{"compound": "FeScF6", "space_group": "R-3, #148", "system": "lattice fixed to that of FeAuF6", "method": "r²SCAN+rVV10", "calculated bandgap [eV]": 2.82}
{"compound": "P-4m2 InGaP2(100) [zincblende (110)]/P-4m2 AlInAs2(100) [zincblende (110)] heterointerface", "method": "r²SCAN+rVV10", "remark": "not checked against measurements", "VBO (InGaP2 relative to AlInAs2) [eV]": -0.21, "CBO (InGaP2 relative to AlInAs2) [eV]": 0.04}
{"compound": "C12H10CdN2O8", "space_group": "P2/c, #13", "system": "hole self-trapping", "method": "r²SCAN+rVV10", "self-trapping energy [eV]": 0.19, "energy level above the valence band maximum [eV]": 0.49, "lattice deformation energy [eV]": 0.30}
{"compound": "In4GaBAs6", "space_group": "C222, #21", "method": "r2SCAN", "remark": "without LO-TO splitting", "maximum zone-center phonon frequency (no LO-TO splitting) [1/cm]": 491}
{"compound": "Ta4V3", "space_group": "P6/mmm, #191", "method": "vdW-DF3-opt2", "DOS within ~0.4 eV of EF [states/eV per atom]": 1.072}
{"compound": "Na2LiSc3Se6", "space_group": "C2/m, #12", "method": "HSE06", "calculated smallest direct band-gap energy Eg,dir [eV]": 2.85, "calculated band-gap energy (incl. SOC) [eV]": 2.00, "calculated Eg^dir (with SOC) [eV]": 2.81}
{"compound": "ErS2", "space_group": "P21/c, #14", "method": "r2SCAN", "c-axis hole mass mh,c [m_e]": 0.15, "hole eff. mass (b direction) [m_e]": 0.35, "hole effective mass along the a axis [m_e]": 6.0}
{"compound": "P3121 Se(10-10)/P4/nmm LaSF(001) heterointerface", "method": "r²SCAN+rVV10 with HSE06 band edges", "VBO (Se relative to LaSF) [eV]": 1.64, "CBO (Se relative to LaSF) [eV]": 0.86}
{"compound": "zinc-blende aluminum arsenide", "space_group": "F-43m, #216", "system": "V_Al", "method": "r²SCAN with HSE06 band edges", "trap level Et − Ev (2−/3−) [eV]": 1.64, "trap depth Ec − Et (2−/3−) [eV]": 0.46}
{"compound": "Y6BiO12", "space_group": "R-3", "method": "r2SCAN", "EFG Vzz (Y) [×10²¹ V/m²]": -6.94, "asymmetry parameter η of the Y EFG tensor": 0.51, "EFG Vzz (Bi) [×10²¹ V/m²]": 20.4, "asymmetry parameter η of the Bi EFG tensor": 0.33, "absolute value of the nuclear quadrupole coupling constant of bismuth [MHz]": 208, "highest Bi NQR frequency [MHz]": 34.4}
{"compound": "Na2BeGeTe4", "space_group": "I-4, #82", "method": "HSE06", "calculated bandgap [eV]": 1.53}
{"compound": "Y2PdAuGa4", "space_group": "Amm2", "method": "r2SCAN", "C44 [GPa]": 47.8, "C55 [GPa]": 65.4, "C66 [GPa]": 80.7}
{"compound": "HfAuAl", "space_group": "P-62m, #189", "method": "r2SCAN", "worst-axis resistivity scaling figure of merit ρ0 × λ [×10⁻¹⁶ Ω m²]": 80.2}
{"compound": "KLiSbCl6", "space_group": "P-31c", "method": "r²SCAN+rVV10", "magnetisation μ0M [T]": 0.047}
{"compound": "Al4NP3", "space_group": "Amm2, #38", "method": "r2SCAN", "remark": "doubtful: the gap is so narrow that the bands may be crossed or inverted", "calculated smallest direct gap [eV]": 0.108}
{"compound": "bismuth oxyiodate", "space_group": "Pca21, #29", "method": "PBEsol", "E_form [eV/atom]": -0.84}
{"compound": "MnFe2Sn3", "space_group": "Cmmm", "method": "r2SCAN", "real permittivity ε′ at 633 nm": -1.5, "imaginary part of the dielectric constant at a wavelength of 633 nm": 19}
{"compound": "Cu2BeGeSe4", "space_group": "I-4", "system": "(123) surface", "method": "r2SCAN", "remark": "may be polar", "surface energy σ [J/m²]": 0.53}
{"compound": "Fe7Ga", "space_group": "I4/mmm, #139", "method": "r2SCAN", "largest atom-resolved magnetic moment [μB]": 2.71, "magnetisation μ0M [T]": 2.19, "magnitude of the spin polarization at the Fermi level [%]": 35, "energy by which FM order is favored over the best competing order [meV per magnetic atom]": 81}
{"compound": "MnPaGe2O8", "space_group": "I-4m2, #119", "method": "r²SCAN+U", "reflectance at a wavelength of 450 nm [%]": 12, "reflectance at a wavelength of 550 nm [%]": 10, "reflectance at a wavelength of 633 nm [%]": 9, "reflectance at a wavelength of 650 nm [%]": 9}
{"compound": "Hf3RhO", "space_group": "Cmcm, #63", "method": "r2SCAN", "absorptive part of the interband relative permittivity at 0.5 eV": 48, "absorptive part of the interband relative permittivity at 0.75 eV": 39, "absorptive part of the interband relative permittivity at 1 eV": 36, "absorptive part of the interband relative permittivity at 1.25 eV": 25, "absorptive part of the interband relative permittivity at 1.5 eV": 25, "absorptive part of the interband relative permittivity at 2 eV": 17}
{"compound": "Nb4C3N", "space_group": "R-3m, #166", "method": "r2SCAN", "bulk modulus B0 [GPa]": 307}
{"compound": "AgIrTeO6", "space_group": "P-31c, #163", "method": "r2SCAN", "bulk modulus B0 [GPa]": 87}
{"compound": "Fe2Ir(102)", "space_group": "I4/mmm, #139", "method": "r2SCAN", "surface energy σ [J/m²]": 2.62}
{"compound": "sodium phosphite", "space_group": "P21/c, #14", "method": "r2SCAN", "E_above_hull [meV/atom]": 0.0, "E_coh [eV/atom]": 4.34, "D_calc [g/cm3]": 2.50}
{"compound": "MgPaUO6", "space_group": "P-31c", "method": "r2SCAN", "E_form [eV/atom]": -3.50}
{"compound": "C14H32I4P2Se2", "space_group": "P-1, #2", "method": "r²SCAN+rVV10", "Bader volume averaged over C sites [Å^3]": 9.7, "Bader volume averaged over H sites [Å^3]": 6.6, "Bader volume averaged over P sites [Å^3]": 9.0, "Bader volume averaged over Se sites [Å^3]": 33.8, "Bader volume averaged over I sites [Å^3]": 46.9}
{"compound": "cesium metagermanate", "space_group": "P21/c, #14", "method": "r2SCAN", "DOS effective mass md* of the conduction band [m_e]": 0.42, "Nc at 300 K [per cm³]": 6.9e+18, "ΔE to next CB [eV]": 0.53, "valence-band hole effective mass [m_e]": 46, "mh* (DOS) [m_e]": 15, "effective density of states at the valence band edge at 300 K [per cm³]": 1.5e+21}
{"compound": "SrZn2", "space_group": "Imma", "method": "r2SCAN", "reflectance at a wavelength of 450 nm [%]": 63, "reflectance at a wavelength of 550 nm [%]": 64, "reflectance at a wavelength of 633 nm [%]": 61, "reflectance at a wavelength of 650 nm [%]": 59}
{"compound": "LuPt2Si2", "space_group": "I4/mmm, #139", "method": "r2SCAN", "E_form [eV/atom]": -1.02}
{"compound": "YAgAs2", "space_group": "I4/mmm, #139", "method": "r2SCAN", "E_form [eV/atom]": -0.84}
{"compound": "ZnMn2F6", "space_group": "P42/mnm", "method": "r²SCAN+U", "average vibrational frequency of the zinc atoms [1/cm]": 187, "average vibrational frequency of the manganese atoms [1/cm]": 201, "average vibrational frequency of the fluorine atoms [1/cm]": 269}